Q: What does PBEsol give for SrMg₂Ag₃ (P6/mmm, hexagonal)?
A: The V/N is 22.1 Å3/atom.

Task: estimate the HSE06 result for NiZnC4N4 (P42/mcm) (at 6 GPa).
Answer: V/N 15.2 Å3/atom